orthorhombic BaGeOF4 (space group Pbcm), temperature: 300 K | r2SCAN | lattice thermal conductivity: 2.5 W/(m K) | isotopically pure lattice thermal conductivity: 2.5 W/(m K) | lattice thermal conductivity in 100 nm grains: 2.0 W/(m K) | lattice thermal diffusivity: 0.99 mm²/s | isochoric heat capacity: 2.49 MJ/(m³ K) | heat capacity weighted anharmonic linewidth percent of frequency: 2.7
tetragonal Mg2SeS (space group P-4m2), temperature: 600 K | r2SCAN | lattice thermal conductivity: 9.1 W/(m K) | isotopically pure lattice thermal conductivity: 9.3 W/(m K) | lattice thermal conductivity in 100 nm grains: 5.9 W/(m K) | lattice thermal diffusivity: 5.5 mm²/s | isochoric heat capacity: 1.65 MJ/(m³ K) | heat capacity weighted anharmonic linewidth percent of frequency: 1.9
monoclinic Cu2Ga2Te3S (space group C2), temperature: 600 K | r²SCAN+rVV10 | lattice thermal conductivity: 3.6 W/(m K) | isotopically pure lattice thermal conductivity: 3.6 W/(m K) | lattice thermal conductivity in 100 nm grains: 2.2 W/(m K) | lattice thermal diffusivity: 2.1 mm²/s | isochoric heat capacity: 1.66 MJ/(m³ K) | heat capacity weighted anharmonic linewidth percent of frequency: 3.8
Er2O2S (space group P-3m1), at 600 K | r2SCAN | lattice thermal conductivity: 7.3 W/(m K) | isotopically pure lattice thermal conductivity: 7.4 W/(m K) | lattice thermal conductivity in 100 nm grains: 5.0 W/(m K) | lattice thermal diffusivity: 2.9 mm²/s | isochoric heat capacity: 2.50 MJ/(m³ K) | heat capacity weighted anharmonic linewidth percent of frequency: 2.5
calcium titanate-type MgAl2O4, temperature: 300 K | r2SCAN | lattice thermal conductivity: 15 W/(m K) | isotopically pure lattice thermal conductivity: 15 W/(m K) | lattice thermal conductivity in 100 nm grains: 11 W/(m K) | lattice thermal diffusivity: 4.6 mm²/s | isochoric heat capacity: 3.27 MJ/(m³ K) | heat capacity weighted anharmonic linewidth percent of frequency: 1.6 [lab value: MgAl2O4 (spinel, Fd-3m): thermal conductivity 0.15 W/(cm K) (single crystal, 298 K)]
Y2TeO6 (space group P212121), at 300 K | r2SCAN | lattice thermal conductivity (a): 4.6 W/(m K) | lattice thermal conductivity (b): 4.2 W/(m K) | lattice thermal conductivity (c): 4.2 W/(m K)
β-CaAlF5, temperature: 300 K | r2SCAN | lattice thermal conductivity (a): 2.2 W/(m K) | lattice thermal conductivity (b): 2.4 W/(m K) | lattice thermal conductivity (c): 3.6 W/(m K)
rhombohedral Ba4PdO6 (space group R-3c), temperature: 300 K | r2SCAN | lattice thermal conductivity: 2.9 W/(m K) | isotopically pure lattice thermal conductivity: 2.9 W/(m K) | lattice thermal conductivity in 100 nm grains: 2.1 W/(m K) | lattice thermal diffusivity: 1.4 mm²/s | isochoric heat capacity: 2.07 MJ/(m³ K) | heat capacity weighted anharmonic linewidth percent of frequency: 2.3